First-principles data

With DFT-r2SCAN, we obtain for CaCuAgIn [F$\bar{4}$3m] a stiffness coefficient c$_{11}$ of 87.3 GPa, a stiffness coefficient c$_{12}$ of 53.8 GPa and a stiffness coefficient c$_{44}$ of 15.3 GPa.
With DFT-r2SCAN, we obtain for SrFe$_2$OS$_2$ [Pmmn] a spacing between the uppermost valence band and the next one of like spin of 0.00 eV.